[r2SCAN] Rh5PdGa6 in Immm: resistivity times mean free path along worst axis = 16.1 ×10⁻¹⁶ Ω m²
[r²SCAN+rVV10] ScTe in P-6m2: resistivity times mean free path along worst axis = 41.6 ×10⁻¹⁶ Ω m², spin polarisation of current = -5 %